Simulation summary

| compound | method | result |
|---|---|---|
| Fm-3m NaI(100) on Ia-3 Sc2O3(100) | r2SCAN+rVV10 with HSE06 band edges | VBO (NaI relative to Sc2O3) 0.687 eV; CBO (NaI relative to Sc2O3) -0.530 eV |
| 4H SiC(11-20) covered by orthorhombic GeAsSe(001) | r2SCAN+rVV10 with HSE06 band edges | VBO (GeAsSe relative to SiC) -0.101 eV; CBO (GeAsSe relative to SiC) -0.965 eV |
| tetragonal Na2HgO2(001) covered by cubic NaBr(100) | r2SCAN+rVV10 with HSE06 band edges | VBO (NaBr relative to Na2HgO2) -1.59 eV; CBO (NaBr relative to Na2HgO2) 0.958 eV |
| Pm-3m PbTiO3(110) on F-43m GaN(110) | r2SCAN+rVV10 with HSE06 band edges | VBO (PbTiO3 relative to GaN) -0.55 eV; CBO (PbTiO3 relative to GaN) -0.85 eV |
| orthorhombic TlAgTe(001) covered by rhombohedral ZnGeO3(0001) | r2SCAN+rVV10 with HSE06 band edges | VBO (ZnGeO3 relative to TlAgTe) -2.69 eV; CBO (ZnGeO3 relative to TlAgTe) 0.896 eV |
| orthorhombic SrBi2Ta2O9(100) covered by cubic BaO(100) | r2SCAN+rVV10 with HSE06 band edges | VBO (BaO relative to SrBi2Ta2O9) 1.03 eV; CBO (BaO relative to SrBi2Ta2O9) 0.52 eV |
| hexagonal BN(0001) covered by tetragonal Ba2OTe(001) | r2SCAN+rVV10 with HSE06 band edges | VBO (Ba2OTe relative to BN) 2.61 eV; CBO (Ba2OTe relative to BN) -0.488 eV |
| R-3m CsICl2(01-12) on P212121 BaGeO3(001) | r2SCAN+rVV10 with HSE06 band edges | VBO (CsICl2 relative to BaGeO3) 0.71 eV; CBO (CsICl2 relative to BaGeO3) -1.59 eV |